Calculated properties

When a-La0.57Ti0.43Ox is calculated with r²SCAN+rVV10 (remark: a learned potential made the glass), the dens. is 5.45 g/cc.

When CaLa5Te8 (I-4) is calculated with r²SCAN, the mass per unit volume is 6.37 g/cc, the decomposition energy (negative if stable) is 23 meV atom⁻¹, the cohesion energy is 4.71 eV atom⁻¹ and the density of states at the Fermi energy is 0.59 per eV per atom.

We ran r²SCAN+rVV10 on a-Hf0.54Y0.24Al0.11Ti0.11Ox (remark: a learned potential made the glass) and found that its dens. is 7.30 g/cc.

When amorphous Si46Al37Y17 oxynitride with 7% N is calculated with a learned potential, the ρ_mass is 3.061 g/cc, the number density is 76.298 atoms/nm³ and the average cation CN is 4.530.

When a-Al0.69Hf0.31Ox is calculated with r²SCAN+rVV10 (remark: a learned potential made the glass), the mass density ρm is 5.582 g/cc, the elastic modulus (E) is 157.352 GPa, the mean coordination of the cations is 5.150, the bond length (mean) is 1.924 Å and the formation energy relative to the pure elements is -3.387 eV atom⁻¹.

When amorphous tin zinc oxide (Zn/(Sn+Zn) = 0.32) is calculated with r²SCAN+rVV10 (remark: a learned potential made the glass), the mass density ρm is 6.303 g/cc, the elastic modulus (E) is 118.266 GPa, the mean coordination of the cations is 5.373, the bond length (mean) is 2.049 Å and the formation energy relative to the pure elements is -1.705 eV atom⁻¹.

We ran r²SCAN+rVV10 on niobium thallium telluride (Nb5Tl2Te2) (P4/mmm) and found that its mass per unit volume is 9.12 g/cc, its decomposition energy (negative if stable) is 43 meV atom⁻¹, its cohesion energy is 5.03 eV atom⁻¹ and its density of states at the Fermi energy is 0.74 per eV per atom.

We ran r²SCAN+rVV10 on amorphous Al93Ta7 oxide (remark: a learned potential made the glass) and found that its mass density ρm is 3.702 g/cc, its elastic modulus (E) is 148.958 GPa, its mean coordination of the cations is 4.648, its bond length (mean) is 1.826 Å and its formation energy relative to the pure elements is -3.203 eV atom⁻¹.

We ran r²SCAN on ThSi2-type YSi2 (I41/amd) and found that its mass per unit volume is 4.18 g/cc, its decomposition energy (negative if stable) is 78 meV atom⁻¹, its cohesion energy is 5.05 eV atom⁻¹ and its density of states at the Fermi energy is 0.42 per eV per atom. Measurements on it find a density of 4.39 g/cm³ (tetragonal, theoretical density).

When zirconium titanium manganese germanide (ZrTiMn2Ge2) (Pmc21) is calculated with r²SCAN, the mass per unit volume is 6.76 g/cc, the decomposition energy (negative if stable) is 34 meV atom⁻¹, the cohesion energy is 4.71 eV atom⁻¹ and the density of states at the Fermi energy is 0.27 per eV per atom.

When magnesium scandium telluride (Mg2Sc2Te5) (P63/mmc) is calculated with r²SCAN+rVV10, the mass per unit volume is 5.07 g/cc, the decomposition energy (negative if stable) is 35 meV atom⁻¹ and the cohesion energy is 3.95 eV atom⁻¹.

When MnFe3Si4 (R3) is calculated with r²SCAN, the mass per unit volume is 6.25 g/cc, the decomposition energy (negative if stable) is 24 meV atom⁻¹, the cohesion energy is 4.77 eV atom⁻¹ and the density of states at the Fermi energy is 0.53 per eV per atom.